Mn<sub>2</sub>FeGe<sub>3</sub>(001) [Cmmm]
functional: RPBE
remark: on the Mn2FeGe side of (001), next to Fe and Mn
final-state energy E<sub>FS</sub> for H<sub>2</sub> dissociation (adjacent fragments, RPBE): -1.52 eV